Task: estimate the HSE06+SOC result for the junction between In0.0625Al0.9375N and Al0.875Ga0.125N, coherently strained to (0001)-oriented AlN.
Answer: electron barrier from the first layer into the second 0.217 eV, theoretical first layer's gap 4.974 eV and theoretical second layer's gap 5.327 eV

Q: What does HSE06+SOC give for Al0.625Ga0.375N/Al0.125Ga0.875N on GaN(0001)?
A: The electron barrier from the first layer into the second is -0.596 eV, the theoretical first layer's gap is 4.31 eV and the theoretical second layer's gap is 3.47 eV.

Q: What does HSE06+SOC give for the junction between Al0.3125Ga0.6875Sb and InAs0.6875Sb0.3125, coherently strained to (001)-oriented InAs?
A: The electron barrier from the first layer into the second is -1.122 eV and the theoretical first layer's gap is 0.996 eV.

Task: estimate the HSE06+SOC result for the junction between AlP0.125Sb0.875 and GaSb, coherently strained to (001)-oriented InAs.
Answer: electron barrier from the first layer into the second -0.277 eV, hole barrier from the first layer into the second -0.531 eV, theoretical first layer's gap 1.419 eV and theoretical second layer's gap 0.610 eV

Q: What does HSE06+SOC give for the junction between GaN and Al0.25Ga0.75N, coherently strained to (0001)-oriented ZnO?
A: The electron barrier from the first layer into the second is 0.270 eV, the theoretical first layer's gap is 3.036 eV and the theoretical second layer's gap is 3.445 eV.
Measurements on the interface of GaN with Al0.25Ga0.75N find a conduction band offset of 0.36 eV (in size).

Task: estimate the HSE06+SOC result for the junction between GaAs and AlAs, coherently strained to (001)-oriented GaAs0.5625P0.4375.
Answer: electron barrier from the first layer into the second -0.182 eV, hole barrier from the first layer into the second 0.609 eV, theoretical first layer's gap 1.40 eV and theoretical second layer's gap 1.82 eV
Experiment gives the interface of AlAs with GaAs a valence band offset of 0.53 eV (GaAs's edge is the higher, difference of averaged experimental offsets). Experiment gives the interface of GaAs with AlAs a conduction band offset of 0.29 eV (AlAs's edge is the higher, 300 K).

Q: What does HSE06+SOC give for InAs0.5625P0.4375/AlAs0.375Sb0.625 on InAs0.5625P0.4375(001)?
A: The electron barrier from the first layer into the second is 0.943 eV, the hole barrier from the first layer into the second is -0.221 eV, the theoretical first layer's gap is 0.741 eV and the theoretical second layer's gap is 1.463 eV.

Q: What does HSE06+SOC give for the junction between In0.375Al0.625As and In0.9375Al0.0625As, coherently strained to (001)-oriented GaP0.375Sb0.625?
A: The electron barrier from the first layer into the second is -0.789 eV, the hole barrier from the first layer into the second is -0.410 eV, the theoretical first layer's gap is 1.67 eV and the theoretical second layer's gap is 0.468 eV.

Q: What does a dielectric-dependent hybrid+SOC give for the junction between β-In0.25Ga1.75O3 and β-AlIn0.25Ga0.75O3, coherently strained to (010)-oriented β-In0.25Ga1.75O3?
A: The electron barrier from the first layer into the second is 0.814 eV, the theoretical first layer's gap is 4.75 eV and the theoretical second layer's gap is 5.58 eV.

Q: What does HSE06+SOC give for the junction between Cd0.9375Mg0.0625S and Hg0.375Mg0.625Se, coherently strained to (001)-oriented Hg0.0625Cd0.9375S?
A: The electron barrier from the first layer into the second is -0.0147 eV, the hole barrier from the first layer into the second is -0.517 eV, the theoretical first layer's gap is 2.22 eV and the theoretical second layer's gap is 1.69 eV.

Q: What does HSE06+SOC give for the junction between In0.125Ga0.875As and In0.0625Al0.3125Ga0.625As0.6875P0.3125, coherently strained to (001)-oriented In0.125Al0.875As?
A: The electron barrier from the first layer into the second is 0.491 eV, the hole barrier from the first layer into the second is 0.241 eV, the theoretical first layer's gap is 1.02 eV and the theoretical second layer's gap is 1.75 eV.

Q: What does HSE06+SOC give for In0.1875Al0.8125As/In0.75Ga0.25As0.9375P0.0625 on InP(001)?
A: The electron barrier from the first layer into the second is -0.855 eV, the hole barrier from the first layer into the second is -0.390 eV, the theoretical first layer's gap is 1.753 eV and the theoretical second layer's gap is 0.508 eV.

Q: What does HSE06+SOC give for Al0.9375Ga0.0625As0.8125P0.1875/In0.0625Al0.5Ga0.4375As on GaAs(001)?
A: The electron barrier from the first layer into the second is 0.301 eV, the hole barrier from the first layer into the second is -0.356 eV, the theoretical first layer's gap is 1.956 eV and the theoretical second layer's gap is 1.901 eV.

Task: estimate the a dielectric-dependent hybrid+SOC result for the junction between SrHf0.25Sn0.75O3 and Ba0.5Sr0.5TiO3, coherently strained to (001)-oriented Ba0.5Sr0.5TiO3 (remark: this method failed a lab check: barrier for electrons).
Answer: electron barrier from the first layer into the second -1.338 eV

Task: estimate the HSE06+SOC result for the junction between In0.5625Al0.4375As0.5P0.5 and InAs0.8125P0.1875, coherently strained to (001)-oriented InP.
Answer: electron barrier from the first layer into the second -0.743 eV, hole barrier from the first layer into the second -0.422 eV, theoretical first layer's gap 1.675 eV and theoretical second layer's gap 0.511 eV

Q: What does HSE06+SOC give for the junction between In0.125Ga0.875As and Al0.0625Ga0.9375As0.5P0.5, coherently strained to (001)-oriented GaAs?
A: The electron barrier from the first layer into the second is 0.412 eV, the hole barrier from the first layer into the second is 0.249 eV, the theoretical first layer's gap is 1.09 eV and the theoretical second layer's gap is 1.75 eV.